Calculations on monoclinic AuS (gold monosulfide) in C2/m (-0.75% equibiaxial strain in (100)) with B3PW91 yield a theoretical smallest direct gap of 2.701 eV.

Calculations on triclinic Cl₉TaTe in P-1 with r²SCAN+rVV10 yield a shear modulus of 7.2 GPa, a Young's modulus of 18.4 GPa, a Poisson ratio of 0.27, a density of 3.49 g/cm³, a hydrostatic bulk modulus of 13.1 GPa and a universal anisotropy index of 0.65.